Calculated properties

Ga2BNAs2 (space group No. 156)
functional: vdW-DF2
unit cell volume (Z = 2): 211.7 Å³

ScNbP (space group No. 62)
functional: PET-OMat-S (machine-learned potential)
unit cell volume (Z = 4): 206.6 Å³

NaMgSb (space group No. 129)
functional: BEEF-vdW
unit cell volume (6 atoms): 167.7 Å³

LiCeTl4 (space group No. 164)
functional: DFT-PBE
unit cell volume: 165.9 Å³
number of formula units Z: 1